Simulation summary

GFN1-xTB (tight binding) run on Pd8 Rh1 (I4/mmm) finished: volume = 15.7 Å³ per atom
r2SCAN meta-GGA run on Ga4 N5 Sc1 (I4/m) (remark: without LO-TO splitting) finished: top optical phonon = 659 cm⁻¹
GGA-PBEsol run on Bi1 Se1 Te1 (C2/m) finished: bulk modulus = 32 GPa
r2SCAN+U run on 9R-BaMnO3 (R-3m) finished: net moment = 0.00 μB per atom